First-principles data

1. monoclinic MoNb2O6 [C2/m, #12]: r²SCAN average on-site plus induced spin moment μ_s per Nb 1.01 μB, average on-site plus induced spin moment μ_s per Mo 2.51 μB
2. orthorhombic Er211 (BaEr2CuO5) [Pnma, #62]: r2SCAN+U average on-site plus induced spin moment μ_s per Cu 1 μB
3. C6H16CoN10O8 [P-1]: r2SCAN+rVV10 average on-site plus induced spin moment μ_s per Co 3 μB
4. monoclinic Pt2CoLa8 [C2/m, #12]: r²SCAN average on-site plus induced spin moment μ_s per Co 0.15 μB
5. monoclinic InMnLaS3 [P2_1/m, #11]: r²SCAN average on-site plus induced spin moment μ_s per Mn 4.82 μB
6. BaCoF4 [Cc]: r2SCAN+U average on-site plus induced spin moment μ_s per Co 3 μB
7. hexagonal ferric selenite (Fe2(SeO3)3) [P6_3/m, #176]: r2SCAN+U average on-site plus induced spin moment μ_s per Fe 5 μB
8. monoclinic MnYBaTe4 [P2_1/m, #11]: r²SCAN average on-site plus induced spin moment μ_s per Mn 4.84 μB